Simulation summary

We ran r2SCAN+rVV10 on Cu(SCN)2 (space group P-1) and found that its magnetic moment per atom is 0.0 μB per atom.

We ran HSE on monoclinic lanthanum cobalt oxide (LaCoO₃) (space group No. 15) and found that its magnetic moment per atom is 0.4 μB per atom. When LaCoO3 (phase not stated) is measured, the saturation moment per atom is 0.12 μB (10 K, tensile-strained epitaxial film on LSAT(110), magnetization curve).

When orthorhombic V₁₂MnAl₃ (space group No. 47) is calculated with r²SCAN, the magnetic moment per atom is 0.2 μB per atom.

We ran r²SCAN on CaC2-type potassium dioxide and found that its magnetic moment per atom is 0.3 μB per atom.

When cubic Fe₅AlS₈ (space group No. 216) is calculated with r²SCAN, the magnetic moment per atom is 0.9 μB per atom.

When NiVO4 (space group Imma) (+2.4% biaxial strain in the (001) plane, other dimensions held) is calculated with GAM, the magnetic moment per atom is 0.3 μB per atom.

We ran HSE on LiNbO3-type zinc tin trioxide and found that its magnetic moment per atom is 0.0 μB per atom.

We ran mBEEF on cubic Fe₃Ge (space group No. 221) and found that its magnetic moment per atom is 1.9 μB per atom. Measurements on it find a saturation moment per atom of 1.65 μB (cubic L1_2 (ε1), 0 K).